Calculated properties

| formula | symmetry | case | method | remark | (5+/4+) defect level above the top of the valence band [eV] |
|---|---|---|---|---|---|
| InGaZnO4 | P2/m | Mg on Zn's site next to N on O's site, an ordered alloy | r2SCAN meta-GGA | Mg_Zn–N_O(+5) has rearranged away from the named sites; Mg_Zn–N_O(+5) may not be converged; Mg_Zn–N_O(+4) has rearranged away from the named sites; Mg_Zn–N_O(+4) may not be converged | -0.83 |